{"compound": "cubic quadruple perovskite LaMn7O12", "system": "Sn at the Mn position (Sn_Mn) (4-fold site), 1 in 14", "method": "HSE03", "M_tot per cell [μ_B]": 53, "largest single-site spin moment (m_max) [μ_B]": 3.751}
{"compound": "rhombohedral barium titanium oxide", "system": "Cr at the Ti position (Cr_Ti), 25% Cr", "method": "PBEsol+SOC", "M_tot per cell [μ_B]": 2, "largest single-site spin moment (m_max) [μ_B]": 1.786, "largest orbital moment magnitude on any atom [μ_B]": 0.090}